DFT results

Ga₅SbSe₂Te₇ (P3m1, trigonal) by DFT (LDA) → cell volume 381.4 Å³, number of formula units Z 1
CdSbAs (Pna2₁, orthorhombic) by DFT (r2SCAN) → cell volume (Z = 4) 377.2 Å³
VNb5N6 (P-62m) by r²SCAN+D3(BJ) → cell volume 122.5 Å³, number of formula units Z 1, volume per atom 10.21 Å³
GdNbO4 (P2/c) by DFT (PBEsol) → cell volume 148.4 Å³, number of atoms in the cell 12
AgC₄N₃ (silver(I) tricyanomethanide) (C2/c, monoclinic) by r²SCAN+rVV10 → cell volume (Z = 4) 448.0 Å³
Nb₂RhB₂H (P4/mbm, tetragonal) by DFT (r2SCAN) → cell volume 122.6 Å³, number of formula units Z 2
lithium zinc nitride Li₅ZnN₄ (P4/m, tetragonal) by DFT (r2SCAN) → cell volume (10 atoms) 83.70 Å³, volume per atom 8.370 Å³
hafnium niobium oxide HfNbO₄ (P2₁/c, monoclinic) by MACE-MPA-0 (machine-learned potential) → cell volume (12 atoms) 150.4 Å³
TiSi (titanium monosilicide) (Cmmm, orthorhombic) by PW91 → cell volume (4 atoms) 59.09 Å³, volume per atom 14.77 Å³
intermetallic MoFe₄ (I4/m, tetragonal) by MACE-MPA-0 (machine-learned potential) → cell volume (10 atoms) 124.8 Å³
Fe2Si3 (Pbcn) by DFT (r2SCAN) → cell volume (Z = 8) 466.8 Å³, volume per atom 11.67 Å³
SnSe (I4/mmm) by DFT (PBEsol) → cell volume 222.1 Å³, number of atoms in the cell 8, volume per atom 27.76 Å³
PrSbTe (P4/nmm, tetragonal) by r²SCAN+rVV10 → cell volume (Z = 2) 181.8 Å³
intermetallic TiNiZn (I4mm, tetragonal) by DFT (r2SCAN) → cell volume (Z = 2) 79.98 Å³
Lu2InSbO6 (R3) by DFT (PBE) → cell volume (hexagonal axes) 430.2 Å³, number of formula units Z 3
ZnGeTe₂ (P4/mmm, tetragonal) by DFT (r2SCAN) → cell volume 99.47 Å³, number of formula units Z 1